Calculated properties

We ran DFT (r2SCAN) on Tl2GaF8 in C2/m and found that its Fermi-level DOS including spin-orbit effects is 0.11 per eV per atom.